DFT results

When Cs2Se3S2 (Cmc2_1, no. 36) is calculated with r2SCAN+rVV10, the pressure derivative of the average refractive index (dn/dP) is 55.81 10⁻³ per GPa, the maximum stress-optic constant C is 146.98 per TPa, the maximum M_2 (longitudinal acoustic mode) is 396.62 10⁻¹⁵ s³/kg and the highest value of the Brillouin figure n⁷p²/(ρv) is 4770 10⁻⁹ m² s/kg. When K3CoF6 (potassium hexafluorocobaltate(III)) (P2_1/c, no. 14) is calculated with DFT (r2SCAN), the net magnetic moment μ is 0.0 μB/atom. We ran r2SCAN+D4 on HgC2N2 (I-42d, no. 122) and found that its lattice energy U_L is 126.2 kJ/mol. When Nb3HfC4 (Pm-3m, no. 221) is calculated with DFT (PBE), the bulk modulus is 286 GPa.